Simulation summary

Q: What does r²SCAN+rVV10 give for F4Ra4SeTe [Cmmm]?
A: The conventional cell volume is 548.9 Å³ and the number of atoms in the cell is 20.